First-principles data

phonons at Γ and the response to a field (r2SCAN) predicts that zinc blende indium(III) phosphide (F$\bar{4}$3m, No. 216) has a static dielectric constant used in AMSET of 12.7 and an effective polar-optical-phonon (POP) energy of 42 meV.
phonons at Γ and the response to a field (r2SCAN) gives ordered Cd$_{0.25}$Zn$_{0.75}$Se (Pmn2$_{1}$, No. 31) (temperature: 600, bands: hse06, carriers: holes, doping: 19) a static dielectric constant used in AMSET of 9.5 and an effective polar-optical-phonon (POP) energy of 29 meV.
phonons at Γ and the response to a field (r2SCAN+rVV10) predicts that stannite Cu$_{2}$HgSiTe$_{4}$ (I$\bar{4}$2m, No. 121) (temperature: 600, bands: hse06, carriers: electrons, doping: 19) has a static dielectric constant used in AMSET of 16.8 and an effective polar-optical-phonon (POP) energy of 12 meV.
phonons at Γ and the response to a field (r2SCAN+rVV10) gives GeS$_{2}$ (germanium(IV) sulfide) (P4$_{2}$/nmc, No. 137) (temperature: 300, carriers: holes, doping: 19) a static dielectric constant used in AMSET of 8.5 and an effective polar-optical-phonon (POP) energy of 35 meV.
phonons at Γ and the response to a field (r2SCAN+rVV10) gives Y2ScN3 (P-3m1) a static dielectric constant used in AMSET of 65.8 and an effective polar-optical-phonon (POP) energy of 72 meV.
phonons at Γ and the response to a field (r2SCAN) predicts that BaMgO$_{2}$ (P3$_{1}$21, No. 152) has a static dielectric constant used in AMSET of 12.2 and an effective polar-optical-phonon (POP) energy of 49 meV.
phonons at Γ and the response to a field (r2SCAN) gives CuAuAl$_{2}$Te$_{4}$ (I$\bar{4}$2m, No. 121) (temperature: 600, bands: hse06, carriers: electrons, doping: 19) a static dielectric constant used in AMSET of 11.6 and an effective polar-optical-phonon (POP) energy of 23 meV.
phonons at Γ and the response to a field (r2SCAN) gives Zn$_{2}$Ge$_{3}$O$_{8}$ (P4$_{3}$32, No. 212) a static dielectric constant used in AMSET of 9.6 and an effective polar-optical-phonon (POP) energy of 74 meV.
phonons at Γ and the response to a field (r2SCAN+rVV10) predicts that InSbSe (Pm, No. 6) has a static dielectric constant used in AMSET of 9.8 and an effective polar-optical-phonon (POP) energy of 21 meV.
phonons at Γ and the response to a field (r2SCAN) predicts that Ag$_{2}$MgSiS$_{4}$ (I$\bar{4}$2m, No. 121) has a static dielectric constant used in AMSET of 7.7 and an effective polar-optical-phonon (POP) energy of 41 meV.